Computed values

r2SCAN+rVV10 with HSE06 band edges run on cubic HfO2(111)/orthorhombic Zn2SnO4(101) [spinel (111)] junction finished: valence band offset ΔEv (positive if lower in Zn2SnO4) = -2.44 eV, conduction band offset ΔEc (positive if lower in Zn2SnO4) = 0.17 eV
r²SCAN run on LaMo2Ge2C (P4/mmm) (remark: metallic, and in good metals electrons carry most of the heat) finished: B/G ratio = 1.66, longitudinal sound velocity vL = 6.10 km/s, speed of sound (transverse waves) = 3.53 km/s, mean sound speed = 3.91 km/s, ΘD = 453 K, minimal lattice thermal conductivity (k_min) = 1.1 W/m-K
r2SCAN+U+rVV10 run on Cs3MnI5 (I4/mcm) finished: formation energy per atom = -1.50 eV atom⁻¹
r²SCAN run on AuSc3N2 (P63/mmc) finished: DOS at EF with SOC = 0.43 per eV per atom